First-principles data

CdSiP2 (I-42d) by BEEF-vdW → heat of formation -0.22 eV per atom; vs experiment: formation enthalpy -108.8 kJ/mol
Sr4CuO5 (#63) by DFT-r2SCAN → heat of formation -2.55 eV per atom
Sc2MgCu3 (P-3m1) by DFT-r2SCAN → heat of formation -0.22 eV per atom
Be2Zn3S4Te (#160) by DFT-r2SCAN → heat of formation -0.89 eV per atom
Zr3TiAs4 (P3m1) by DFT-r2SCAN → heat of formation -1.26 eV per atom
TiMo6 (#69) by DFT-HSE06 → heat of formation -0.01 eV per atom
CaRhAs (#198) by DFT-r2SCAN → heat of formation -0.95 eV per atom
Hf2Au (I4/mmm) by DFT-PBE → heat of formation -0.44 eV per atom
α-Al2O3 (R-3c) by r²SCAN+D3 → heat of formation -3.35 eV per atom; vs experiment: formation enthalpy -1675.7 kJ/mol (rhombohedral, 298 K)
Li2In2SiS6 (#9) by RPBE → heat of formation -0.84 eV per atom
Cu6PbWSe8 (#216) by DFT-PBEsol → heat of formation -0.24 eV per atom
Th2GeSe (#166) by r²SCAN+rVV10 → heat of formation -1.40 eV per atom
C3H6MnN4O4 (#29) by r²SCAN+rVV10 → heat of formation -0.64 eV per atom
MgHf4Zn5 (P4/mmm) by DFT-PBEsol → heat of formation -0.17 eV per atom
Sr3Ga2O6 (#167) by DFT-PBEsol → heat of formation -2.40 eV per atom
Zn2GaIn (#51) by MS-PBEl (remark: doubtful: it includes the strain energy of another functional's geometry) → heat of formation 0.07 eV per atom
Sc0.733Ca0.267Si (#63), random substitutional alloy by DFT-r2SCAN → heat of formation -0.73 eV per atom
LuGaSe2 (#166) by PET-OMat-S (machine-learned potential) → heat of formation -1.23 eV per atom
InAl3BiAs3 (Pm) by DFT-HSE06 → heat of formation -0.38 eV per atom
Sr2Co3Sb4 (#115) by DFT-r2SCAN → heat of formation -0.41 eV per atom
Zn2WO4 (#15) by r²SCAN+U → heat of formation -1.71 eV per atom
KBaGdMo3O12 (#9) by r²SCAN+U → heat of formation -2.57 eV per atom
Ca4SeTe3 (#65) by DFT-r2SCAN → heat of formation -2.00 eV per atom
Cs2Cu2SSe (#38) by PET-OMat-S (machine-learned potential) → heat of formation -0.77 eV per atom
CaV3O8 (#11) by DFT-r2SCAN → heat of formation -2.76 eV per atom
Tl2VCl6 (Fm-3m) by DFT-r2SCAN → heat of formation -1.34 eV per atom
TaGa2Al (#139) by DFT (LDA) (remark: doubtful: it includes the strain energy of another functional's geometry) → heat of formation -0.23 eV per atom
Ca2C3 (#12) by MS-B86bl (remark: doubtful: it includes the strain energy of another functional's geometry) → heat of formation -0.15 eV per atom
osmium tetroxide (OsO4) (#15) by r²SCAN, corrected for spin-orbit coupling → heat of formation -1.02 eV per atom; vs experiment: formation enthalpy -394.1 kJ/mol
CuZn2MnS4 (I-42m) by DFT-r2SCAN → heat of formation -0.81 eV per atom
YScZn (#62) by DFT-r2SCAN → heat of formation -0.28 eV per atom
Cd2ZnHg3S3Se3 (#8) by DFT-PBEsol → heat of formation -0.39 eV per atom